SnTe (F-43m) / r²SCAN / unit-cell volume: 368.5 Å³ / number of formula units Z: 4 / volume per atom: 46.06 Å³
Pd7Se4 (P-43m) / r²SCAN / volume of the conventional unit cell: 206.6 Å³ / number of atoms in the cell: 11
Nd2Sc2SnSiO (C2/m) / r²SCAN / volume of the unit cell (28 atoms): 617.4 Å³
WCoAl (P3112) / LDA / volume of the unit cell: 115.8 Å³ / number of formula units Z: 3